| Formula | Space group | Case | Functional | Result |
|---|---|---|---|---|
| ScGaAl | P-6m2, no. 187 | - | r2SCAN | mean imaginary dielectric constant ε₂ due to interband transitions at wavelengths of 800 to 2500 nm 25 |
| Cu2GaAlSe4 | I-4 | +5.4% shear strain between [110] and [001] | HSE06 | lowest optical phonon frequency at Γ (imaginary shown as negative) 63.42 cm^-1 |